DFT results

| formula | symmetry | system | functional | remark | result | experiment |
|---|---|---|---|---|---|---|
| RbCdInCl6 | P312 | neutral H interstitial, 27-atom cell | mTASK | - | total magnetization of the cell 1 Bohr magnetons; largest on-site spin moment 0.435 Bohr magnetons | - |
| N₇OTi₈ | Fm3̄m, cubic | single tellurium impurity atom | DFT-r2SCAN | it replaces O; with a chemical potential of -4.64 eV for the replaced atom | heat of solution ΔH_sol from the pure element 7.01 eV | - |
| CuGaGeS₄ | I4̄, tetragonal | at 600 K | DFT-r2SCAN | - | κ_L,a 4.5 W/mK; b-axis lattice thermal conductivity 4.5 W/mK; κ_L,c 5.4 W/mK | - |
| HgS | C2, monoclinic | - | r²SCAN+D3(BJ) | - | bulk elastic modulus 23 GPa | HgS (cinnabar): bulk modulus 19.4 GPa (isothermal, powder XRD) |